1. tetragonal ordered Mg0.5Hg0.5Se (I-42d): r2SCAN electronic permittivity by r2SCAN 6.52
2. orthorhombic arsenic trisulfide (Pmn21): r2SCAN electronic permittivity by r2SCAN 5.93 [experimental value: As2S3 (P21/c): electronic permittivity 7.5]
3. hexagonal barium gallium nitride (Ba3GaN3) (P63/m): r2SCAN electronic permittivity by r2SCAN 6.81
4. tetragonal Ba2OTe (P4/nmm): r2SCAN electronic permittivity by r2SCAN 4.98
5. monoclinic lithium lead iodide (P21/m): r2SCAN electronic permittivity by r2SCAN 4.64
6. orthorhombic magnesium niobium nitride (Mg2NbN3) (Cmc21): r2SCAN electronic permittivity by r2SCAN 5.25
7. triclinic CuAl2Si2As5 (P1): r2SCAN electronic permittivity by r2SCAN 11.40
8. orthorhombic barium disilicide (Pnma): r2SCAN electronic permittivity by r2SCAN 9.78
9. tetragonal B2CS (I-42d): r2SCAN electronic permittivity by r2SCAN 7.43
10. cubic NaSrZrSbO6 (F-43m): r2SCAN electronic permittivity by r2SCAN 3.80
11. monoclinic ordered In0.5Al0.5F2 (Cc): r2SCAN electronic permittivity by r2SCAN 3.30
12. pyrochlore lutetium stannate: r2SCAN electronic permittivity by r2SCAN 4.06